Task: estimate the r²SCAN result for ZnCu₃La₂Ge₄ (space group P-4m2).
Answer: shear modulus 50.5 GPa, Young's modulus of elasticity 129 GPa, Poisson's coefficient ν 0.28, calculated density 7.44 g/cm^3, incompressibility K 97.0 GPa and universal anisotropy index A^U 0.25

Q: What does r²SCAN give for TiMn (space group Pm-3m)?
A: The shear modulus is 53 GPa and the Young's modulus of elasticity is 133 GPa.